According to PBEsol, Ba₄OSe₃ in R-3m has a volume of the unit cell (hexagonal axes, Z = 3) of 740.1 Å³ and a volume per atom of 30.84 Å³. According to r2SCAN, Y3P2Te in P-3m1 has a unit cell volume (6 atoms) of 149.4 Å³ and a volume per atom of 24.90 Å³. At the r²SCAN+rVV10 level, Nd₃Bi₂Se in P-3m1 shows a volume of the conventional unit cell of 187.6 Å³ and a number of formula units Z of 1. At the r2SCAN level, Rh₆CuIn₅ in Cmmm shows a volume of the conventional unit cell of 379.7 Å³, a number of formula units Z of 2 and a volume per atom of 15.82 Å³. According to r2SCAN, Zr₅Ir₃Au₇ in Cm has a unit-cell volume of 545.7 Å³, a number of formula units Z of 2 and a volume per atom of 18.19 Å³. According to r2SCAN, LiGeP in R3m has a conventional cell volume (hexagonal axes, Z = 3) of 207.8 Å³. At the r2SCAN level, MoCrSi2 in P21 shows a unit cell volume of 105.5 Å³ and a number of formula units Z of 2. According to r2SCAN, KCNS in Pbcm has a cell volume V of 335.5 Å³ and a number of atoms in the cell of 16. At the r²SCAN+rVV10 level, KNa3Sr2Te2I4 in C2/m shows a unit-cell volume of 1732 Å³ and a number of formula units Z of 4. At the r²SCAN+rVV10 level, Sc₂HfSe₄ in C2/m shows a conventional cell volume (14 atoms) of 317.1 Å³. According to r²SCAN+rVV10, Cs₂PdPt₂S₄ in Fmmm has a cell volume (Z = 4) of 941.0 Å³. According to PBEsol, ZrTi₂Pt₂NiGe₃ in Imm2 has a volume of the conventional unit cell of 306.9 Å³ and a number of atoms in the cell of 18. According to r²SCAN+rVV10, Ba₂ThPuS₆ in P2₁/c has a unit-cell volume of 571.2 Å³ and a number of formula units Z of 2. According to HSE06, Zn₂SiS₄ in Fd-3m has a conventional cell volume of 1003 Å³ and a number of atoms in the cell of 56. At the vdW-DF3-opt2 level, Ta₃S₄ in P6₃/m shows a cell volume V of 264.9 Å³ and a number of atoms in the cell of 14. At the PET-MAD-S 1.6 (machine-learned potential) level, TlLaF₄ in P4/mmm shows a conventional cell volume (6 atoms) of 110.0 Å³ and a volume per atom of 18.33 Å³. At the r2SCAN level, TiTa₃N₆ in R3 shows a unit-cell volume (hexagonal axes) of 338.1 Å³ and a number of atoms in the cell of 30. At the r2SCAN level, HfGeTe in P4/nmm shows a volume of the conventional unit cell of 142.5 Å³ and a number of atoms in the cell of 6. According to r2SCAN, Sr2ZrIrO6 in I4/m has a cell volume V of 261.0 Å³, a number of formula units Z of 2 and a volume per atom of 13.05 Å³. At the HSE06 level, Zr2SnO5 in C2/c shows a unit cell volume of 867.8 Å³ and a number of atoms in the cell of 64. According to LDA, NbCo₂ in Fd-3m has a volume of the unit cell of 286.1 Å³ and a number of formula units Z of 8. According to LDA, K₂PdCl₄ in P4/mmm has a unit cell volume (7 atoms) of 181.3 Å³. According to HSE06, CaPt4In2Sn in R-3m has a unit cell volume (hexagonal axes, 24 atoms) of 446.3 Å³. At the PBEsol level, CoRu₂ in P-3m1 shows a cell volume V (3 atoms) of 37.34 Å³. According to r2SCAN, Sr₃In₂As₄ in C2/m has a cell volume of 547.6 Å³, a number of atoms in the cell of 18 and a volume per atom of 30.42 Å³. At the SevenNet-l3i5 (machine-learned potential) level, V2NbMoC3 in R3m shows a conventional cell volume (hexagonal axes, 21 atoms) of 232.4 Å³. According to OFR2, InGaAl₂N₃As in Pm has a cell volume (8 atoms) of 114.2 Å³. At the PET-OMAD-S (machine-learned potential) level, Hf₂AgCd in P4mm shows a unit cell volume of 79.43 Å³ and a number of formula units Z of 1. According to HSE06, In₃GaP₄ in I-42m has a cell volume of 387.7 Å³, a number of atoms in the cell of 16 and a volume per atom of 24.23 Å³. At the PET-OMat-S (machine-learned potential) level, RuCo3Si8 in Cmmm shows a conventional cell volume of 325.8 Å³ and a number of formula units Z of 2. At the HSE06 level, ScNaV₂O₇ in C2 shows a unit-cell volume (22 atoms) of 300.5 Å³. At the r²SCAN+rVV10 level, La₂GaSb₄ in P-4m2 shows a unit-cell volume of 203.3 Å³ and a number of formula units Z of 1.